1. bixbyite In2O3, As_In, 8a position (0, 0, 0), optimal growth conditions for forming this defect: r2SCAN with HSE06 band edges (remark: further charges may be stable) energy of defect formation with the Fermi level at the gap centre -1.33 eV
2. Mg4ZnSe5 (R3m), interstitial H, in the growth that favours it most: r2SCAN+rVV10 with HSE06 band edges energy of defect formation with the Fermi level at the gap centre 2.12 eV
3. Ca4LaO(BO3)3 (Cm), O vacancy, site 2a at 0.17 0 0.08, in the growth that favours it most: r2SCAN with HSE06 band edges energy of defect formation with the Fermi level at the gap centre 1.07 eV
4. Pd2BaS4 (P21/m, No. 11), Br_S, Wyckoff position 2e (0.8, 0.25, 0.51), at the chemical potential limit most favorable to the defect: r2SCAN with HSE06 band edges energy of defect formation with the Fermi level at the gap centre 1.21 eV
5. rock-salt SrS (Fm-3m), Sr vacancy, in the growth that favours it most: r2SCAN+rVV10 with HSE06 band edges energy of defect formation with the Fermi level at the gap centre 1.52 eV
6. SnGa2MgAs4 (I-42m, No. 121), O_As, growth conditions giving the lowest defect formation energy: r2SCAN+rVV10 with HSE06 band edges energy of defect formation with the Fermi level at the gap centre 3.10 eV
7. Cu2SiTe3 (Cc), Cu vacancy, site 4a at 0.01 0.25 0.5, in the growth that favours it most: r2SCAN+rVV10 with HSE06 band edges energy of defect formation with the Fermi level at the gap centre -0.16 eV
8. Sc2SeS2 (Immm, No. 71), H_i, growth conditions giving the lowest defect formation energy: r2SCAN with HSE06 band edges energy of defect formation with the Fermi level at the gap centre 1.04 eV
9. AlGaCu2Se4 (I-42m, No. 121), Mg_Cu, growth conditions giving the lowest defect formation energy: r2SCAN with HSE06 band edges energy of defect formation with the Fermi level at the gap centre 0.55 eV
10. Ga3Os (P42/mnm, No. 136), Sn_Ga, Wyckoff position 8j (0.35, 0.35, 0.27), chemical potential limit giving the lowest defect formation energy: r2SCAN with HSE06 band edges (remark: further charges may be stable) energy of defect formation with the Fermi level at the gap centre 0.29 eV
11. ε-In2S3, Zr_In, growth conditions giving the lowest defect formation energy: r2SCAN with HSE06 band edges (remark: further charges may be stable) energy of defect formation with the Fermi level at the gap centre -0.57 eV
12. Al4BaS7 (Pmn21, No. 31), Al_i, growth conditions giving the lowest defect formation energy: r2SCAN with HSE06 band edges (remark: further charges may be stable) energy of defect formation with the Fermi level at the gap centre 1.51 eV